DFT (r2SCAN) gives CrNi8Ir2 (space group C2/m) a nearest neighbours (Ni–Ni) of 2.45 Å, a nearest neighbours (Ni–Ir) of 2.49 Å and a nearest neighbours (Cr–Ni) of 2.50 Å. DFT (r2SCAN) gives Fe6IrPt5 (space group Immm) a nearest neighbours (Fe–Ir) of 2.63 Å and a nearest neighbours (Fe–Pt) of 2.64 Å. DFT (r2SCAN) predicts that TlRbCs₂F₄ (space group P2/m) has a nearest neighbours (Tl–F) of 2.82 Å, a nearest neighbours (Rb–F) of 2.83 Å and a nearest neighbours (Cs–F) of 2.97 Å. r2SCAN+rVV10 predicts that Bi₂Y₄PSe (space group P2/m) has a nearest neighbours (Y–P) of 2.86 Å, a nearest neighbours (Y–Se) of 2.95 Å and a nearest neighbours (Y–Bi) of 3.05 Å. r2SCAN+rVV10 gives Ga₄GeSb₂Te (space group I4̄2m) a nearest neighbours (Ga–Ge) of 2.44 Å, a nearest neighbours (Ga–Sb) of 2.63 Å and a nearest neighbours (Ga–Te) of 2.74 Å. DFT (r2SCAN) predicts that In₃TiHf₂ (space group Cmmm) has a nearest neighbours (Hf–Ti) of 3.04 Å and a nearest neighbours (In–In) of 3.04 Å. DFT (r2SCAN) predicts that rhodium monoxide (space group P4₂/mmc) has a nearest neighbours (Rh–O) of 2.02 Å. DFT (r2SCAN) predicts that In₂MgLa₃ (space group P4/mmm) has a nearest neighbours (La–In) of 3.39 Å and a nearest neighbours (La–Mg) of 3.46 Å. DFT (r2SCAN) gives K4ScPu3O8 (space group R-3m) a nearest neighbours (Sc–O) of 2.21 Å, a nearest neighbours (Pu–O) of 2.36 Å and a nearest neighbours (K–O) of 2.75 Å. DFT (r2SCAN) predicts that Ga₂Co₂La₇ (space group Cmmm) has a nearest neighbours (Ga–Ga) of 2.47 Å and a nearest neighbours (La–Co) of 2.70 Å. DFT (r2SCAN) gives Ga₂PtPd (space group P2₁) a nearest neighbours (Pt–Ga) of 2.55 Å and a nearest neighbours (Pd–Ga) of 2.56 Å. DFT (r2SCAN) predicts that MnW₂Ti (space group P4/nmm) has a nearest neighbours (Ti–Mn) of 2.60 Å, a nearest neighbours (W–Mn) of 2.64 Å and a nearest neighbours (W–W) of 2.69 Å. DFT (r2SCAN) gives RuNi (space group Pmmn) a nearest neighbours (Ni–Ru) of 2.49 Å. r2SCAN+U predicts that TaNiLaSrO₆ (space group F4̄3m) has a nearest neighbours (Ta–O) of 1.96 Å, a nearest neighbours (Ni–O) of 2.01 Å, a nearest neighbours (La–O) of 2.81 Å and a nearest neighbours (Sr–O) of 2.81 Å. DFT (r2SCAN) predicts that KHS₃ (space group P2₁) has a nearest neighbours (H–S) of 1.41 Å, a nearest neighbours (S–S) of 2.06 Å and a nearest neighbours (K–S) of 3.18 Å. DFT (r2SCAN) gives Ba2Pd12As7 (space group P-3) a nearest neighbours (Pd–As) of 2.47 Å and a nearest neighbours (Ba–As) of 3.31 Å.